According to r2SCAN, CoAs in P63/mmc has an As quadrupolar coupling constant C_Q (absolute value) of 46.9 MHz and a highest zero-field quadrupole resonance frequency of the As nuclei of 23.5 MHz. At the r2SCAN+rVV10 level, La₂NF₂ in P3̄m1, no. 164 shows a N quadrupolar coupling constant C_Q (absolute value) of 0.061 MHz, a highest zero-field quadrupole resonance frequency of the N nuclei of 0.046 MHz, a V_zz(F) of 0.51 ×10²¹ V/m² and a η_Q(F) of 0.00. At the r2SCAN+rVV10 level, C₈H₁₂CuN₆O₆S₂ in P2₁/c, no. 14 shows a S quadrupolar coupling constant C_Q (absolute value) of 25.3 MHz and a highest zero-field quadrupole resonance frequency of the S nuclei of 13.1 MHz. According to r2SCAN, Ga₂Ba₂Ge₂As in C2/m, no. 12 has a Ga quadrupolar coupling constant C_Q (absolute value) of 16.0 MHz, a highest zero-field quadrupole resonance frequency of the Ga nuclei of 8.11 MHz, a V_zz(Ge) of -3.06 ×10²¹ V/m², a η_Q(Ge) of 0.32, a Ge quadrupolar coupling constant C_Q (absolute value) of 14.5 MHz and a highest zero-field quadrupole resonance frequency of the Ge nuclei of 2.40 MHz.